Formula & Symmetry & Method & Result \\
\hline
Ge$_3$Si & P-3m1 & r2SCAN meta-GGA & unit cell volume 176.8 Å³; number of formula units Z 2 \\
beta-carborundum & - & LAK & unit cell volume 83.23 Å³; number of formula units Z 4 \\
CaY4S4 & C2/m & r2SCAN meta-GGA & unit cell volume 417.1 Å³; number of atoms in the cell 18 \\
CdKMg$_3$P$_3$ & Pmm2 & PET-MAD-S 1.6+D3(BJ) (machine-learned potential) & unit cell volume (8 atoms) 185.6 Å³; volume per atom 23.21 Å³ \\
CaTl2Br4 & C2/m & GGA-PBEsol & unit cell volume 465.4 Å³; number of formula units Z 2 \\
ordered Mg$_{0.8}$Zn$_{0.2}$In & P4/mmm & r2SCAN meta-GGA & unit cell volume 221.2 Å³; number of atoms in the cell 10 \\
galena (lead monosulfide) & - & GGA-PBE & unit cell volume (8 atoms) 215.3 Å³ \\
NiSiZr & P-62m & MACE-MPA-0 (machine-learned potential) & unit cell volume (Z = 3) 136.1 Å³ \\
AlB$_2$O$_6$Y & Ibam & r²SCAN+rVV10 & unit cell volume 428.4 Å³; number of formula units Z 4 \\
Y4Be3O9 & R3 & r2SCAN meta-GGA & unit cell volume (hexagonal axes, 48 atoms) 551.5 Å³ \\
AgLi$_2$MnP$_2$ & P4/nmm & r2SCAN meta-GGA & unit cell volume 204.0 Å³; number of atoms in the cell 12; volume per atom 17.00 Å³ \\
VNiSrBaO$_{6}$ & F$\bar{4}$3m & PET-OMat-S (machine-learned potential) & unit cell volume (40 atoms) 503.3 Å³ \\